DFT results

HSE06 predicts that ordered Zr2CS0.5Se0.5 [No. 187] has a frequency of the lowest Γ-point optical mode (negative values denote imaginary frequencies) of 103.3 1/cm.

r2SCAN gives Lu4Hf3O12 [P-1] an average on-site force constant of Lu of 250 N/m, an average on-site force constant of Hf of 373 N/m and an average on-site force constant of O of 206 N/m.

r2SCAN+rVV10 gives LiMn2ZrSe6 [P-3m1] a ħω_p of 1.69 eV, a Fermi velocity vF (rms) of 3.45 ×10⁵ m/s, a ρλ of 64.4 ×10⁻¹⁶ Ω m², a minimum unscreened plasma frequency of 0.69 eV, an ωp,max of 2.02 eV and a product of bulk resistivity and mean free path (ρ0λ) along the optimal axis of 46.5 ×10⁻¹⁶ Ω m².

r2SCAN predicts that Ag6Au5In [Immm] has a reflectivity for light of wavelength 450 nm of 65 %, a reflectivity for light of wavelength 550 nm of 80 %, a reflectivity for light of wavelength 633 nm of 87 % and a reflectivity for light of wavelength 650 nm of 88 %.

r2SCAN gives HfTa2Fe3 [No. 123] a Hf 5d PDOS per atom integrated over occupied states of 3.2, a mean energy of the filled hafnium 5d states measured from the Fermi level of -2.30 eV, a Ta 5d PDOS per atom integrated over occupied states of 4.1, a mean energy of the filled tantalum 5d states measured from the Fermi level of -2.82 eV, a Fe 3d PDOS per atom integrated over occupied states of 6.9 and a mean energy of the filled iron 3d states measured from the Fermi level of -2.02 eV.

r2SCAN gives RbGaH2 [No. 62] an average on-site force constant of Rb of 28 N/m, an average on-site force constant of Ga of 178 N/m and an average on-site force constant of H of 62 N/m.

r2SCAN+rVV10 predicts that Ag3GeTe4 [No. 121] has a wavelength at the reflectance minimum of 580 nm and a dip reflectance of 19 %.

r2SCAN predicts that La3MgCu3 [Cmcm] has an average Bader volume of La of 26.4 Å^3, an average Bader volume of Mg of 13.4 Å^3 and an average Bader volume of Cu of 25.5 Å^3.

r2SCAN + SOC gives FePdAu2 [No. 123] a spin-only saturation magnetization μ₀M_s of 0.63 T.

r2SCAN predicts that Zr2MoIr [Fm-3m] has an unscreened intraband plasma energy of 5.60 eV, a lowest plasmon energy of 13.29 eV, a percentage of solar radiation absorbed by an opaque slab of 41 %, a VLT (10 nm film) of 19 % and an average interband ε₂ between 800 and 2500 nm of 25.

PET-MAD-S 1.6 (machine-learned potential) gives W4C3 [No. 65] a frequency of the lowest Γ-point optical mode (negative values denote imaginary frequencies) of 95.63 1/cm.

r2SCAN+rVV10 with HSE06 band edges gives the Sb (0001)/ML BiOBr junction (remark: this method failed a lab check: a barrier's change between two contacts, against spectra) a Schottky barrier Φp of 3.25 eV.